Computed values

crystal  space group  functional  remark  result
CaRh6Y5  Immm  r2SCAN meta-GGA  -  distance to the convex hull 0.0 meV per atom; E_coh 5.41 eV per atom; DOS at the Fermi level 0.36 per eV per atom; γ_bare 10.3 mJ/(mol K²); mass per unit volume 7.69 g cm⁻³
Ca2CuIr  P4/mmm  r2SCAN meta-GGA  -  distance to the convex hull 194 meV per atom; E_coh 3.93 eV per atom; DOS at the Fermi level 0.27 per eV per atom; γ_bare 2.56 mJ/(mol K²); mass per unit volume 6.74 g cm⁻³; formation energy per atom including spin-orbit coupling -0.108 eV per atom
Ni8Pt2Rh  C2/m  r2SCAN meta-GGA  -  distance to the convex hull 18 meV per atom; E_coh 4.96 eV per atom; DOS at the Fermi level 1.10 per eV per atom; γ_bare 28.6 mJ/(mol K²); mass per unit volume 12.24 g cm⁻³; formation energy per atom including spin-orbit coupling -0.046 eV per atom
Ge4InPd2Y4  C2/m  r2SCAN meta-GGA  -  distance to the convex hull 0.0 meV per atom; E_coh 4.83 eV per atom; DOS at the Fermi level 0.26 per eV per atom; γ_bare 6.8 mJ/(mol K²); mass per unit volume 7.06 g cm⁻³
MgPt8  I4/mmm  r2SCAN meta-GGA  -  distance to the convex hull 16 meV per atom; E_coh 5.53 eV per atom; DOS at the Fermi level 0.91 per eV per atom; γ_bare 19.17 mJ/(mol K²); mass per unit volume 19.23 g cm⁻³; formation energy per atom including spin-orbit coupling -0.279 eV per atom
Mo3V2W  Cmmm  r2SCAN meta-GGA  -  distance to the convex hull 21 meV per atom; E_coh 5.80 eV per atom; DOS at the Fermi level 0.48 per eV per atom; γ_bare 6.78 mJ/(mol K²); mass per unit volume 10.69 g cm⁻³; formation energy per atom including spin-orbit coupling -0.098 eV per atom
FePuRbS3  P2_1/m  r2SCAN+rVV10  -  distance to the convex hull 37 meV per atom; E_coh 4.59 eV per atom; DOS at the Fermi level 0.12 per eV per atom; γ_bare 1.68 mJ/(mol K²); mass per unit volume 4.97 g cm⁻³; formation energy per atom including spin-orbit coupling -1.466 eV per atom
CrFe5Ta6  Cmmm  r2SCAN meta-GGA  -  distance to the convex hull 55 meV per atom; E_coh 6.24 eV per atom; DOS at the Fermi level 0.59 per eV per atom; γ_bare 16.7 mJ/(mol K²); mass per unit volume 13.67 g cm⁻³; formation energy per atom including spin-orbit coupling -0.042 eV per atom
NbNi2Zn3  P4/mmm  r2SCAN meta-GGA  -  distance to the convex hull 62 meV per atom; E_coh 3.55 eV per atom; DOS at the Fermi level 0.50 per eV per atom; γ_bare 7.02 mJ/(mol K²); mass per unit volume 8.66 g cm⁻³
Ga8Ho3Ir3  Immm  r2SCAN meta-GGA  4f levels left out  distance to the convex hull 60 meV per atom; DOS at the Fermi level 0.43 per eV per atom; γ_bare 14.1 mJ/(mol K²); mass per unit volume 10.91 g cm⁻³; formation energy per atom including spin-orbit coupling -0.745 eV per atom
In4SnTe5  I4/mmm  r2SCAN+rVV10  -  distance to the convex hull 47 meV per atom; E_coh 3.02 eV per atom; DOS at the Fermi level 0.50 per eV per atom; γ_bare 11.7 mJ/(mol K²); mass per unit volume 6.71 g cm⁻³; formation energy per atom including spin-orbit coupling -0.354 eV per atom
As2CoNaNi  I-4m2  r2SCAN meta-GGA  -  distance to the convex hull 2 meV per atom; E_coh 3.59 eV per atom; DOS at the Fermi level 0.52 per eV per atom; γ_bare 6.10 mJ/(mol K²); mass per unit volume 5.96 g cm⁻³
Ge4Pt4Sc3  Immm  r2SCAN meta-GGA  -  distance to the convex hull 57 meV per atom; E_coh 5.54 eV per atom; DOS at the Fermi level 0.34 per eV per atom; γ_bare 8.8 mJ/(mol K²); mass per unit volume 10.62 g cm⁻³; formation energy per atom including spin-orbit coupling -0.951 eV per atom
CaCu3P2  C2/m  r2SCAN meta-GGA  -  distance to the convex hull 8 meV per atom; E_coh 3.99 eV per atom; DOS at the Fermi level 0.17 per eV per atom; γ_bare 2.40 mJ/(mol K²); mass per unit volume 5.40 g cm⁻³
Br4Ra4Sb  C2/m  r2SCAN+rVV10  -  distance to the convex hull 100 meV per atom; E_coh 3.62 eV per atom; DOS at the Fermi level 0.43 per eV per atom; γ_bare 9.18 mJ/(mol K²); mass per unit volume 5.38 g cm⁻³; formation energy per atom including spin-orbit coupling -1.904 eV per atom
Au5Ge2Sr  Immm  r2SCAN meta-GGA  -  distance to the convex hull 46 meV per atom; E_coh 3.65 eV per atom; DOS at the Fermi level 0.28 per eV per atom; γ_bare 5.28 mJ/(mol K²); mass per unit volume 12.26 g cm⁻³; formation energy per atom including spin-orbit coupling -0.320 eV per atom
AgInTe3Ti  P2_1/m  r2SCAN+rVV10  -  distance to the convex hull 88 meV per atom; E_coh 3.51 eV per atom; DOS at the Fermi level 0.10 per eV per atom; γ_bare 1.38 mJ/(mol K²); mass per unit volume 6.66 g cm⁻³; formation energy per atom including spin-orbit coupling -0.467 eV per atom
Pt9TiZr2  P4/mmm  r2SCAN meta-GGA  -  distance to the convex hull 14 meV per atom; E_coh 6.64 eV per atom; DOS at the Fermi level 0.15 per eV per atom; γ_bare 4.3 mJ/(mol K²); mass per unit volume 17.31 g cm⁻³; formation energy per atom including spin-orbit coupling -1.011 eV per atom
K3La2S6Th  C2/m  r2SCAN+rVV10  -  distance to the convex hull 30 meV per atom; E_coh 5.11 eV per atom; DOS at the Fermi level 0.40 per eV per atom; γ_bare 11.3 mJ/(mol K²); mass per unit volume 4.06 g cm⁻³; formation energy per atom including spin-orbit coupling -2.109 eV per atom
CuF8Hg2Tl  P-1  r2SCAN meta-GGA  -  distance to the convex hull 61 meV per atom; E_coh 2.87 eV per atom; DOS at the Fermi level 0.05 per eV per atom; γ_bare 1.3 mJ/(mol K²); mass per unit volume 8.04 g cm⁻³; formation energy per atom including spin-orbit coupling -1.688 eV per atom
AgOSc2Y  P4/mmm  r2SCAN meta-GGA  -  distance to the convex hull 74 meV per atom; E_coh 4.96 eV per atom; DOS at the Fermi level 0.87 per eV per atom; γ_bare 10.20 mJ/(mol K²); mass per unit volume 5.47 g cm⁻³
Ag2F8PbSr  Pmmm  r2SCAN meta-GGA  -  distance to the convex hull 65 meV per atom; E_coh 3.76 eV per atom; DOS at the Fermi level 0.12 per eV per atom; γ_bare 3.4 mJ/(mol K²); mass per unit volume 6.16 g cm⁻³; formation energy per atom including spin-orbit coupling -2.289 eV per atom
Ag5Ca6Mg  P2/m  r2SCAN meta-GGA  -  distance to the convex hull 52 meV per atom; E_coh 2.61 eV per atom; DOS at the Fermi level 0.87 per eV per atom; γ_bare 24.5 mJ/(mol K²); mass per unit volume 4.29 g cm⁻³
As4Ba4Mn  P4_2/nmc  r2SCAN+rVV10  -  distance to the convex hull 106 meV per atom; E_coh 3.88 eV per atom; DOS at the Fermi level 0.36 per eV per atom; γ_bare 7.65 mJ/(mol K²); mass per unit volume 5.00 g cm⁻³
Au4GeLa2Zn3  P-4m2  r2SCAN meta-GGA  -  distance to the convex hull 56 meV per atom; E_coh 3.61 eV per atom; DOS at the Fermi level 0.56 per eV per atom; γ_bare 13.3 mJ/(mol K²); mass per unit volume 10.7 g cm⁻³; formation energy per atom including spin-orbit coupling -0.646 eV per atom
Al2CrRh4Sc  P4/mmm  r2SCAN meta-GGA  -  distance to the convex hull 0.0 meV per atom; E_coh 5.47 eV per atom; DOS at the Fermi level 0.48 per eV per atom; γ_bare 9.04 mJ/(mol K²); mass per unit volume 8.25 g cm⁻³
CuGe2RuY  I-4m2  r2SCAN meta-GGA  -  distance to the convex hull 95 meV per atom; E_coh 4.95 eV per atom; DOS at the Fermi level 0.50 per eV per atom; γ_bare 5.85 mJ/(mol K²); mass per unit volume 7.73 g cm⁻³
NbRu6Ta5  Immm  r2SCAN meta-GGA  -  distance to the convex hull 3 meV per atom; E_coh 7.41 eV per atom; DOS at the Fermi level 0.63 per eV per atom; γ_bare 17.8 mJ/(mol K²); mass per unit volume 14.11 g cm⁻³; formation energy per atom including spin-orbit coupling -0.414 eV per atom
Ga2IrPtSr  P4/nmm  r2SCAN meta-GGA  -  distance to the convex hull 4 meV per atom; E_coh 4.86 eV per atom; DOS at the Fermi level 0.39 per eV per atom; γ_bare 4.60 mJ/(mol K²); mass per unit volume 10.53 g cm⁻³; formation energy per atom including spin-orbit coupling -0.784 eV per atom
Fe3GaSn2  P6/mmm  r2SCAN meta-GGA  -  distance to the convex hull 86 meV per atom; E_coh 3.89 eV per atom; DOS at the Fermi level 0.31 per eV per atom; γ_bare 4.38 mJ/(mol K²); mass per unit volume 7.66 g cm⁻³; formation energy per atom including spin-orbit coupling 0.003 eV per atom
Co2ZnZr8  C2/m  r2SCAN meta-GGA  -  distance to the convex hull 78 meV per atom; E_coh 5.23 eV per atom; DOS at the Fermi level 0.53 per eV per atom; γ_bare 13.9 mJ/(mol K²); mass per unit volume 6.86 g cm⁻³
Ba2Ca6Pt  Fm-3m  r2SCAN meta-GGA  -  distance to the convex hull 15 meV per atom; E_coh 2.75 eV per atom; DOS at the Fermi level 0.75 per eV per atom; γ_bare 15.84 mJ/(mol K²); mass per unit volume 3.00 g cm⁻³; formation energy per atom including spin-orbit coupling -0.262 eV per atom